1. SnLaAg in P6₃/mmc, same cell size and shape as MgLaSn: optB88-vdW calculated band-gap energy 0.0 eV
2. CdNaI₃ in R3̄: DD-PBE0 calculated band-gap energy 3.9 eV
3. Li₃NaO₄ in Cm: r2SCAN calculated band-gap energy 2.7 eV
4. AlInGa2O4F4 in Amm2: HSE06 calculated band-gap energy 4.0 eV